Calculated properties

compound; space group; method; result
HfIrCu; No. 62; DFT (r2SCAN); "unit cell volume (Z = 4) 193.8 Å³; volume per atom 16.15 Å³"
CuSc2InS4; No. 63; DFT (r2SCAN); "cell volume (Z = 4) 644.8 Å³; volume per atom 20.15 Å³"